DFT results

Ca5Nb4O15 (P-3c1) by derived from HSE06, and from the study of self-trapping (r2SCAN, with the carrier's self-interaction removed), with any spin-orbit correction → calculated band gap (including any spin-orbit correction) minus the self-trapped electron level depth 3.72 eV